Computed values

## Y$_2$RhPt$_3$Si$_4$ (P$\bar{4}$m2, tetragonal)
r²SCAN results
formation energy relative to the convex hull: 0.0 meV per atom
atomisation energy per atom: 6.13 eV per atom
DOS at the Fermi level: 0.43 per eV per atom
bare electronic specific heat coefficient γ: 10.1 mJ/(mol K²)
calculated density: 9.64 g/cm^3
formation enthalpy with spin-orbit coupling: -1.182 eV per atom

## Ni$_2$AlGe$_3$ (C222$_1$, orthorhombic)
r²SCAN results
formation energy relative to the convex hull: 53 meV per atom
atomisation energy per atom: 4.35 eV per atom
DOS at the Fermi level: 0.22 per eV per atom
bare electronic specific heat coefficient γ: 3.18 mJ/(mol K²)
calculated density: 7.00 g/cm^3

## Yb$_3$Co$_2$H$_{12}$ (P$\bar{3}$m1, trigonal)
r²SCAN results
formation energy relative to the convex hull: 0.0 meV per atom
atomisation energy per atom: 3.08 eV per atom
DOS at the Fermi level: 0.52 per eV per atom
bare electronic specific heat coefficient γ: 20.9 mJ/(mol K²)
calculated density: 7.32 g/cm^3
formation enthalpy with spin-orbit coupling: -0.515 eV per atom

## PtTe2Se2 (C2/m)
r²SCAN+rVV10 results
formation energy relative to the convex hull: 105 meV per atom
atomisation energy per atom: 3.47 eV per atom
DOS at the Fermi level: 0.22 per eV per atom
bare electronic specific heat coefficient γ: 2.60 mJ/(mol K²)
calculated density: 7.31 g/cm^3
formation enthalpy with spin-orbit coupling: -0.152 eV per atom

## Sc2Pt9Au (P4/mmm)
r²SCAN results
formation energy relative to the convex hull: 20 meV per atom
atomisation energy per atom: 5.95 eV per atom
DOS at the Fermi level: 0.87 per eV per atom
bare electronic specific heat coefficient γ: 24.7 mJ/(mol K²)
calculated density: 17.92 g/cm^3
formation enthalpy with spin-orbit coupling: -0.710 eV per atom

## SrIr$_2$As$_2$ (I4/mmm, tetragonal)
r²SCAN results
formation energy relative to the convex hull: 29 meV per atom
atomisation energy per atom: 5.05 eV per atom
DOS at the Fermi level: 0.41 per eV per atom
bare electronic specific heat coefficient γ: 4.85 mJ/(mol K²)
calculated density: 10.22 g/cm^3
formation enthalpy with spin-orbit coupling: -0.673 eV per atom

## RuIn$_2$ (P4/mmm, tetragonal)
r²SCAN results
formation energy relative to the convex hull: 48 meV per atom
atomisation energy per atom: 3.87 eV per atom
DOS at the Fermi level: 0.42 per eV per atom
bare electronic specific heat coefficient γ: 2.94 mJ/(mol K²)
calculated density: 8.69 g/cm^3

## Sr$_2$AgZn$_3$Ge$_4$ (P$\bar{4}$m2, tetragonal)
r²SCAN results
formation energy relative to the convex hull: 26 meV per atom
atomisation energy per atom: 3.02 eV per atom
DOS at the Fermi level: 0.29 per eV per atom
bare electronic specific heat coefficient γ: 6.7 mJ/(mol K²)
calculated density: 6.21 g/cm^3